Calculated properties

* fcc Pt(100)/antiperovskite Ti3InN(100): r2SCAN+rVV10 work of separation per unit area 5.08 J m-2, shortest film–substrate distance 2.38 Å, Φ(Pt) − Φ(Ti3InN) 2.16 eV